First-principles data

At the r²SCAN+SOC level, FeNb2Pd9 [No. 123] shows an orbital moments (spins along c, Nb) of 0.000 μB.

According to r²SCAN+SOC, Fe4MnSc [No. 216] has an orbital moments (spins along a, Mn) of -0.002 μB and an orbital moments (spins along a, Fe) of 0.035 μB.

According to r²SCAN+SOC, MnFe2SnN [P4/mmm] has an orbital moments (spins along a, N) of 0.000 μB.

At the r²SCAN+SOC level, Co2MnS4 [Fd-3m] shows an orbital moments (spins along a, Mn) of 0.005 μB.

At the r²SCAN+SOC level, Ni2PtRh6 [No. 12] shows an orbital moments (spins along [0.74 0 1], Ni) of 0.064 μB, an orbital moments (spins along [0.74 0 1], Pt) of 0.024 μB, an orbital moments (spins along b, Ni) of 0.041 μB and an orbital moments (spins along b, Pt) of 0.047 μB.

At the r²SCAN+SOC level, CoGaIrMn [No. 216] shows an orbital moments (spins along [1 −1 1], Ir) of -0.004 μB.

At the r²SCAN+SOC level, HfFe4Sn [F-43m] shows an orbital moments (spins along a, Hf) of -0.039 μB, an orbital moments (spins along a, Fe) of 0.052 μB and an orbital moments (spins along a, Sn) of 0.004 μB.

At the r²SCAN+SOC level, Pt9Sc2V [No. 123] shows an orbital moments (spins along c, V) of 0.049 μB and an orbital moments (spins along a, V) of 0.027 μB.

At the r²SCAN+SOC level, IrMnRh2 [No. 123] shows an orbital moments (spins along c, Mn) of 0.049 μB, an orbital moments (spins along c, Ir) of -0.062 μB and an orbital moments (spins along a, Ir) of -0.019 μB.

According to r²SCAN+SOC, AuVZr2 [No. 123] has an orbital moments (spins along c, V) of -0.040 μB, an orbital moments (spins along [110], Zr) of -0.006 μB and an orbital moments (spins along [110], V) of -0.046 μB.

According to r²SCAN+SOC, MnRh9W2 [No. 123] has an orbital moments (spins along c, W) of -0.008 μB and an orbital moments (spins along a, W) of -0.003 μB.

At the r²SCAN+SOC level, MgNiPt2 [No. 139] shows an orbital moments (spins along c, Ni) of 0.069 μB and an orbital moments (spins along a, Pt) of 0.055 μB.

According to r²SCAN+SOC, CrLi2S6Ti2 [No. 12] has an orbital moments (spins along [−0.31 0 1], Cr) of -0.020 μB, an orbital moments (spins along [−0.31 0 1], Ti) of -0.005 μB, an orbital moments (spins along b, Cr) of -0.017 μB and an orbital moments (spins along b, Ti) of -0.008 μB.

According to r²SCAN+SOC, AuCo6La12 [No. 204] has an orbital moments (spins along c, Co) of 0.039 μB and an orbital moments (spins along a, Co) of 0.040 μB.

At the r²SCAN+SOC level, C6H8FeKN3O10 [No. 13] shows an orbital moments (spins along [1 0 −0.69], Fe) of 0.040 μB and an orbital moments (spins along [1 0 0.69], Fe) of 0.030 μB.

According to r²SCAN+SOC, As2CaCo2 [No. 139] has an orbital moments (spins along c, Co) of 0.032 μB.

According to r²SCAN+SOC, AsI6KV [No. 149] has an orbital moments (spins along [120], V) of 0.011 μB.

According to r²SCAN+SOC, Rb2MnSc2Se6 [C2/m] has an orbital moments (spins along b, Mn) of 0.026 μB.

At the r²SCAN+SOC level, Co5Ti4V [No. 123] shows an orbital moments (spins along a, V) of -0.002 μB.

According to r²SCAN+SOC, CuGa4Mn2 [No. 139] has an orbital moments (spins along c, Cu) of 0.003 μB and an orbital moments (spins along a, Cu) of 0.005 μB.

At the r²SCAN+SOC level, MnS4V [No. 10] shows an orbital moments (spins along b, V) of -0.021 μB.

According to r²SCAN+SOC, Ni3RuRh3 [P63/m] has an orbital moments (spins along c, Ni) of 0.049 μB, an orbital moments (spins along a, Ni) of 0.053 μB and an orbital moments (spins along a, Ru) of -0.009 μB.

According to r²SCAN+SOC, Bi2CrHf3Zr3 [No. 189] has an orbital moments (spins along c, Cr) of -0.069 μB and an orbital moments (spins along a, Cr) of -0.096 μB.

At the r²SCAN+SOC level, Ag3Mn3S8V [No. 166] shows an orbital moments (spins along c, Ag) of 0.009 μB, an orbital moments (spins along c, Mn) of -0.001 μB, an orbital moments (spins along c, V) of -0.042 μB, an orbital moments (spins along a, Ag) of 0.012 μB, an orbital moments (spins along a, Mn) of -0.002 μB and an orbital moments (spins along a, V) of -0.035 μB.